DFT results

* melt-quenched amorphous 46HfO2–39.1SiO2–14.9Al2O3 (mol%): r2SCAN+rVV10 (remark: a learned potential made the glass) specific heat capacity in the harmonic approximation at 500 K 0.509 J/g·K, specific heat capacity in the harmonic approximation at 600 K 0.534 J/g·K